| compound | symmetry | theory | remark | result |
|---|---|---|---|---|
| orthorhombic CaLaGe2 | Amm2, orthorhombic | r2SCAN meta-GGA | - | 400–700 nm absorption cross section per volume of a sphere in water in the small-particle limit 11 μm²/μm³; 700–1350 nm absorption cross section per volume of a sphere in water in the small-particle limit 7.2 μm²/μm³ |
| amorphous AlGaO3 on GaN | - | r2SCAN with hybrid band edges | a learned potential made the glass; this method failed a lab check: barrier for electrons | ΔEc (AlGaO3 relative to GaN) 1.221 eV |